DFT results

Zn₃TeS₂ (Cc, #9)
functional: r²SCAN+rVV10
unit-cell volume (24 atoms): 527.8 Å³